## CuNi (Pm-3m)
PET-OMat-S (machine-learned potential) results
unit cell volume (2 atoms): 22.48 Å³